Calculations on tetragonal potassium metaborate [I4̄2d] with r²SCAN+D3(BJ)-ATM yield a unit-cell volume (Z = 4) of 159.0 Å³.